Computed values

| crystal | space group | system | theory | remark | peak thermoelectric power factor per relaxation time at 300 K [×10¹⁰ W/(m K² s)] | peak thermoelectric power factor per relaxation time at 600 K [×10¹⁰ W/(m K² s)] | peak thermoelectric power factor per relaxation time at 900 K [×10¹⁰ W/(m K² s)] |
|---|---|---|---|---|---|---|---|
| Ba$_{2}$Ag$_{2}$SbP | No. 187 | n-type conduction | r2SCAN with spin–orbit coupling | The undoped crystal's own electrons and holes change the coefficient by 10 μV/K or more up to 10¹⁸ per cm³ at 300 K, up to 10²⁰ at 600 K and up to 10²⁰ at 900 K, and the second set's often at heavier doping and lower temperature too. Those values, of which some even have their sign reversed, hang on the gap, and on giving electrons and holes the same relaxation time. r2SCAN usually makes a gap too narrow. HSE06 gives these bands a gap of 0.38 eV | 16 | 54 | 90 |